First-principles data

K2PdP2 (space group #63) by HSE06 → calculated Eg 1.78 eV